At the optB88-vdW level, Au2SnSb (space group R-3m) shows a conventional cell volume (hexagonal axes) of 296.1 Å³ and a number of formula units Z of 3.
At the r²SCAN level, RuOs (space group Pmma, orthorhombic) shows a conventional cell volume of 54.96 Å³ and a number of formula units Z of 2.
At the CHGNet 0.3.0 (machine-learned potential) level, tetragonal CaWO₄ shows a conventional cell volume (24 atoms) of 325.9 Å³.
At the PET-MAD-S 1.6+D3(BJ) (machine-learned potential) level, BaBiBS₄ (space group C2/m, monoclinic) shows a conventional cell volume (28 atoms) of 693.4 Å³.